DFT results

Crystal & Space group & Case & Functional & Percentage of magnetic-ion-derived states at the poorer edge of the DMFT gap E_g, reported as 0 if E_g is zero or set by a wide band [%] \\
\hline
TaMoMn2 & Fm-3m & double counting: fixed, bands: pbesol, kelvin: 600 & PBEsol+DMFT at 600 K with a fixed double counting & 0.00 \\
FeN & P42/mnm & double counting: fixed, bands: pbesol, kelvin: 600 & PBEsol+DMFT at 600 K with a fixed double counting & 0.00 \\
ordered Zr0.5Ti0.5CrGe & P21/m & double counting: fixed, bands: pbesol, kelvin: 300 & PBEsol+DMFT at 300 K with a fixed double counting & 0.00 \\
VP2O6 & C2/c & double counting: following, bands: r2scan, kelvin: 600 & r2SCAN+DMFT at 600 K & 0.00 \\
CoPd2Au2 & I4/mmm & double counting: fixed, bands: pbesol, kelvin: 600 & PBEsol+DMFT at 600 K with a fixed double counting & 0.00 \\
anti-PbO-type CoSe & - & double counting: fixed, bands: r2scan, kelvin: 600 & r2SCAN+DMFT at 600 K with a fixed double counting & 0.00 \\
Fe3Ir13 & Amm2 & - & PBEsol+DMFT at 600 K with a fixed double counting & 0.00 \\
NiAlO2 & C2/m & double counting: following, bands: pbesol, kelvin: 600 & PBEsol+DMFT at 600 K & 81 \\